DFT results

r2SCAN predicts that FePd (space group P4/mmm, No. 123) has a net magnetic moment of 3.19 μB/formula unit.

r2SCAN predicts that ThNi3Zn2 (space group P6/mmm, No. 191) has a net magnetic moment of 0.00 μB/formula unit.